Calculated properties

We ran r2SCAN meta-GGA on tetragonal Sn2ZnRh2 (P4/mbm, no. 127) and found that its mean Bader charge (Rh) is -0.75 e, its mean Bader charge (Zn) is 0.35 e and its mean Bader charge (Sn) is 0.58 e. We ran r2SCAN meta-GGA on monoclinic Zn2Ni4Sr3 (C2/m, no. 12) and found that its mean Bader charge (Sr) is 1.24 e, its mean Bader charge (Ni) is -0.77 e and its mean Bader charge (Zn) is -0.33 e. When monoclinic NiTeSe2 (P2_1, no. 4) is calculated with r2SCAN+rVV10, the mean Bader charge (Ni) is 0.32 e, the mean Bader charge (Te) is 0.54 e and the mean Bader charge (Se) is -0.43 e. When orthorhombic Cr2MoC (Cmcm, no. 63) is calculated with r2SCAN meta-GGA, the mean Bader charge (Mo) is 0.43 e, the mean Bader charge (Cr) is 0.56 e and the mean Bader charge (C) is -1.55 e.